Simulation summary

At the r2SCAN with HSE06 band edges level, the Cl_O defect in kyawthuite (BiO4Sb) (C2/c) (at (0.19, 0.46, 0.68), Wyckoff 8f, defect E_form minimized over allowed chemical potentials) shows an energy of defect formation with the Fermi level at the gap centre of 1.80 eV.
According to DFT-r2SCAN, Ga2LaPt (Cmcm) has a ΔEf of -1.0 eV atom⁻¹.
According to r2SCAN + spin-orbit coupling, Ga2Mn6Sn4Y (P6/mmm) has an yttrium orbital moment m_orb for S ∥ c of -0.004 Bohr magnetons.
According to DFT-r2SCAN, Ag4Ga8La (I4/mmm) has a volume of 18 Å3/atom.
According to DFT-PBEsol, the (001) monoclinic wolframite-type CuO4W surface (P2/c) (d_slab = 7.5 Å) (remark: not the ground state) has an electron work function of 7.4 eV.
At the r2SCAN + spin-orbit coupling level, holes in Ca4O19Ta6 (I23) shows a Seebeck coefficient S at T = 300 K and doping concentration 1e+18 cm⁻³ of 663 μV K⁻¹, a Seebeck coefficient S at T = 300 K and doping concentration 1e+19 cm⁻³ of 467 μV K⁻¹, a Seebeck coefficient S at T = 300 K and doping concentration 1e+20 cm⁻³ of 283 μV K⁻¹ and a Seebeck coefficient S at T = 300 K and doping concentration 1e+21 cm⁻³ of 142 μV K⁻¹.
According to r2SCAN+rVV10, a-Hf0.51La0.37Ti0.12Ox (remark: a learned potential made the glass) has a dens. of 7.50 g/cm^3.
According to r2SCAN + spin-orbit coupling, BeZnSi2As4 (I-4) has an intrinsic Seebeck coefficient at 900 K of -68 μV K⁻¹.
At the r2SCAN+U level, Cu3O16P4Sr3 (P21/c) shows a volume magnetization μ0M of 0.034 T.
At the DFT-HSE06 level, RbPuI6 (C2/m) shows a theoretical bandgap energy of 0.2 eV.
At the r2SCAN shifted to the HSE06 gap level, Al3CaLuO7 (P21) shows a threshold energy for direct absorption of 1 per micrometer of 6.05 eV, a theoretical absorption onset relative to the band gap of 0.25 eV, a threshold energy for direct absorption of 10 per micrometer of 6.98 eV, an absorption coefficient at 589 nm from direct transitions of 0.00 per μm and an ideal solar cell efficiency for a 0.5 μm thick absorber with direct absorption only of 0.0 %.
At the DFT-r2SCAN level, La6O2Sn3 (I4/mmm) shows an ωp of 2.21 eV, a √⟨v_F²⟩ of 3.27 ×10⁵ m/s, a λ × ρ0 of 35.8 ×10⁻¹⁶ Ω m², a ħω_p,min of 1.01 eV, a highest plasma frequency ωp in any direction of 2.61 eV and a ρλ product along the best axis of 26.1 ×10⁻¹⁶ Ω m².
At the r2SCAN+rVV10 level, AsHgInSe (R3m) shows a bulk elastic modulus of 56 GPa.
According to DFT-r2SCAN, MgZn5Zr6 (Immm) has a Zr-4d N(EF) per eV per Zr atom of 0.32 and a Zn-3d N(EF) per eV per Zn atom of 0.005.
At the G0W0+BSE level, FHMgO (Pmn21) shows a binding energy E_bind of the lowest momentum-direct exciton of 1.194 eV, a lowest optically allowed excitonic transition energy of 7.742 eV and a refractive index n at 589 nm with electron-hole interaction of 1.472.
At the HSE06 + spin-orbit coupling level, electrons in Zr3Ni4Sb2As2 (I-42m) shows a peak τ-scaled power factor σS²/τ at 300 K under the constraint abs(S) ≥ 100 μV K⁻¹ of 10 ×10¹⁰ W/(m K² s).